Simulation summary

Within r2SCAN, Cu2CdGeTe2S2 (C2) (at 300 K) is found to have a third-order anharmonic force in classically sampled thermal configurations as a percent of the harmonic force of 22, a four-phonon scattering as a percentage of all scattering of heat-carrying phonons of 14 and a percentage of κ$_{lat}$ carried by phonon coherences of 2.
Within r2SCAN, CuAg$_2$SbS$_4$ (No. 121) (at 300 K) is found to have a third-order anharmonic force in classically sampled thermal configurations as a percent of the harmonic force of 25, a four-phonon scattering as a percentage of all scattering of heat-carrying phonons of 32 and a percentage of κ$_{lat}$ carried by phonon coherences of 15.